DFT results

VZn2Al (P4/mmm) | OFR2 | cell volume V: 54.28 Å³ | number of atoms in the cell: 4 | volume per atom: 13.57 Å³
orthorhombic TaCrB3 (Cmcm) | GGA-PBEsol | cell volume V (Z = 4): 175.2 Å³
monoclinic Ba2AgAuO4 (C2/m) | PET-OMAD-S (machine-learned potential) | cell volume V (Z = 2): 281.5 Å³ | volume per atom: 17.59 Å³
rhombohedral Hf4Mo3 (R-3m) | GGA-PBEsol | cell volume V (hexagonal axes, 21 atoms): 381.9 Å³
orthorhombic HfTiV2S8 (Cmm2) | r²SCAN | cell volume V: 470.1 Å³ | number of formula units Z: 2
orthorhombic CaLaAuSSe2 (Cmcm) | r²SCAN | cell volume V: 599.1 Å³ | number of formula units Z: 4 | volume per atom: 24.96 Å³
CuBeGe3As5 (P1) | r²SCAN | cell volume V: 210.4 Å³ | number of formula units Z: 1
ZnCuCr4Se8 (F-43m) | LDA | cell volume V: 1063 Å³ | number of formula units Z: 4 | volume per atom: 18.98 Å³